Computed values

CsPaO3 (Pm-3m, No. 221) | DD-RSH-CAM with spin-orbit coupling | calculated energy by which the lowest direct gap exceeds the band gap with the DD-RSH-CAM functional: 0.35 eV
α-trisodium hexafluoroaluminate | DD-RSH-CAM | calculated energy by which the lowest direct gap exceeds the band gap with the DD-RSH-CAM functional: 0.08 eV
Zn2SnS4 (I-42m, No. 121) | DD-RSH-CAM with spin-orbit coupling | calculated energy by which the lowest direct gap exceeds the band gap with the DD-RSH-CAM functional: 0.00 eV
CdGaPS (R3m) | DD-RSH-CAM with spin-orbit coupling | calculated energy by which the lowest direct gap exceeds the band gap with the DD-RSH-CAM functional: 0.00 eV
rubidium hexafluorogermanate (I-42m, No. 121) | DD-RSH-CAM with spin-orbit coupling | calculated energy by which the lowest direct gap exceeds the band gap with the DD-RSH-CAM functional: 0.00 eV
HgZn3BeSe5 (P1, No. 1) | DD-RSH-CAM with spin-orbit coupling | calculated energy by which the lowest direct gap exceeds the band gap with the DD-RSH-CAM functional: 0.00 eV
Na2Zn2Se3 (C2/c, No. 15) | DD-RSH-CAM with spin-orbit coupling | calculated energy by which the lowest direct gap exceeds the band gap with the DD-RSH-CAM functional: 0.00 eV
LaAgZnAs2 (P21/m, No. 11) | DD-RSH-CAM with spin-orbit coupling | calculated energy by which the lowest direct gap exceeds the band gap with the DD-RSH-CAM functional: 0.11 eV
RbCdGeAs2 (P-1, No. 2) | DD-RSH-CAM with spin-orbit coupling | calculated energy by which the lowest direct gap exceeds the band gap with the DD-RSH-CAM functional: 0.10 eV